According to r²SCAN, BaZnAm₂O₅ (I4/mcm, tetragonal) has a Vzz at the Ba nucleus of -5.05 ×10²¹ V/m², a ηQ(Ba) of 0.74, a Ba NQCC (absolute value) of 28.8 MHz, a highest pure quadrupole resonance frequency of barium of 15.7 MHz, a Vzz at the Zn nucleus of -5.69 ×10²¹ V/m² and a ηQ(Zn) of 0.28. At the r²SCAN level, the CsNiO₂ (1 1 0) surface (C2/m, monoclinic) shows a VBM depth below vacuum of 3.00 eV.